DFT results

Formula, Space group, Theory, Result
trigonal ordered Ga0.75Al0.25N, "P3m1, no. 156", PET-OMat-S (machine-learned potential), volume of the unit cell 91.76 Å³; number of atoms in the cell 8
MnFePt2Ni4, Pmmm, r2SCAN, volume of the unit cell 99.40 Å³; number of atoms in the cell 8
Pb3ZnSSe3, Amm2, LDA, volume of the unit cell (16 atoms) 412.0 Å³; volume per atom 25.75 Å³
Al4AsP3S8Se8, C2, PET-OMat-S (machine-learned potential), volume of the unit cell (Z = 2) 1261 Å³
orthorhombic Pt3In2Ge, "Cmcm, no. 63", r2SCAN, volume of the unit cell 454.3 Å³; number of atoms in the cell 24; volume per atom 18.93 Å³
monoclinic CuTa2Se4, "Pm, no. 6", PBE, volume of the unit cell (7 atoms) 148.0 Å³
orthorhombic AlBSb2, "Amm2, no. 38", PBE+D3(BJ), volume of the unit cell (Z = 6) 520.4 Å³
tetragonal Sr3VO5, "P4/nmm, no. 129", r2SCAN+U, volume of the unit cell (Z = 2) 254.7 Å³; volume per atom 14.15 Å³
monoclinic BiInO3 (bismuth indate), "P21, no. 4", r2SCAN+rVV10, volume of the unit cell 462.0 Å³; number of formula units Z 6
orthorhombic CdMnOF2, "I212121, no. 24", r2SCAN, volume of the unit cell 263.2 Å³; number of formula units Z 4
tetragonal KLi2BN2, "I4/mmm, no. 139", PBEsol, volume of the unit cell (12 atoms) 138.0 Å³; volume per atom 11.50 Å³
tetragonal Hf2Sn, "I4/mcm, no. 140", HSE06, volume of the unit cell 266.0 Å³; number of atoms in the cell 12